Ca2Hf3Ta2O13 (No. 2) was studied in HSE06, where its calculated energy gap equals 5.04 eV. Within HSE06, indium(III) telluride (No. 44) is found to have a calculated energy gap of 0.93 eV. When In2Te3 (sphalerite, high-temperature, F-43m) is measured, the band gap is 1.0 eV (298 K, approximate).